DFT results

| formula | symmetry | functional | result |
|---|---|---|---|
| MnCd₂O₄ | Fmmm | DFT (PBEsol) | unit cell volume 314.8 Å³; number of atoms in the cell 28 |
| Hg₂Sr₃ | P4/mbm | DFT (PBEsol) | unit cell volume (Z = 2) 348.9 Å³; volume per atom 34.89 Å³ |
| PrB₂C₂ | P4/mbm | DFT (r2SCAN) | unit cell volume 113.0 Å³; number of atoms in the cell 10 |
| Ga₂Co₄Y₂La | C2/m | DFT (r2SCAN) | unit cell volume 337.4 Å³; number of formula units Z 2; volume per atom 18.75 Å³ |